DFT results

Task: estimate the r²SCAN+rVV10 result for the 2D heterostructure GeI2/HfSe3.
Answer: binding energy per unit area 12.86 meV Å⁻², interlayer spacing 3.696 angstrom and potential step due to the interface dipole -0.01 eV

Task: estimate the r²SCAN+rVV10 result for the 2D heterostructure ZrNCl/GeS.
Answer: binding energy per unit area 13.8 meV Å⁻², interlayer spacing 3.31 angstrom and potential step due to the interface dipole -0.112 eV

Task: estimate the r²SCAN+rVV10 result for the 2D heterostructure WSTe/PtTeSe (remark: unreliable, as it has next to no gap).
Answer: binding energy per unit area 16.9 meV Å⁻² and interlayer spacing 3.63 angstrom